formula  symmetry  functional  result
calcium magnesium dioxide (CaMgO₂)  Fd3̄m  DFT (r2SCAN)  cell volume 735.4 Å³; number of formula units Z 16
KYCuS₃  P2₁/m  r2SCAN+rVV10  unit cell volume (Z = 2) 292.6 Å³
CoAs2  P21/c  DFT (r2SCAN)  unit cell volume 184.0 Å³; number of formula units Z 4
caesium magnesium chloride (CsMgCl₃)  P6₃/mmc  DFT (PBEsol)  cell volume (10 atoms) 275.6 Å³
Ni2CoPd  P4/mmm  PET-OMat-S (machine-learned potential)  unit-cell volume (4 atoms) 47.99 Å³
CoCuInAl  P4mm  DFT (PBE)  unit cell volume 57.68 Å³; number of formula units Z 1
SrTlNiF₆  P3̄1c  PBE+U  cell volume (Z = 2) 299.3 Å³
Sn3Ge8Pb  P3m1  r2SCAN+rVV10  unit cell volume (Z = 1) 322.9 Å³